Calculated properties

1. rhombohedral Hf3MoW2N6 (R32): BEEF-vdW (remark: doubtful: the cell and its end members may not have kept one structure) energy of mixing from HfWN2 and HfMoN2 in the P-6m2 structure -6.587 meV/atom